Simulation summary

* monoclinic HgZn7Te8 in Pm, No. 6: r2SCAN meta-GGA unit cell volume 469.8 Å³, number of atoms in the cell 16, volume per atom 29.36 Å³
* TaCrB2 in Cmcm: r2SCAN meta-GGA cell volume (16 atoms) 157.4 Å³, volume per atom 9.840 Å³
* tetragonal CuAgCdSnS4 in I-4, No. 82: HSE12 unit cell volume (16 atoms) 367.9 Å³, volume per atom 23.00 Å³
* rhombohedral lithium hexachlorohafnate (Li2HfCl6) in R-3, No. 148: r²SCAN+D4 volume of the unit cell (hexagonal axes, 27 atoms) 613.7 Å³, volume per atom 22.73 Å³
* SbF3 in P213: r²SCAN+D4 conventional cell volume 285.6 Å³, number of atoms in the cell 16
* fcc platinum: optB86b-vdW conventional cell volume (4 atoms) 61.48 Å³
* rhombohedral IrRhCoNi in R3m, No. 160: r2SCAN meta-GGA (remark: doubtful) unit-cell volume (hexagonal axes) 151.2 Å³, number of atoms in the cell 12
* trigonal TiMoN2 in P-3m1, No. 164: PET-MAD-S 1.6 (machine-learned potential) unit cell volume (Z = 1) 39.59 Å³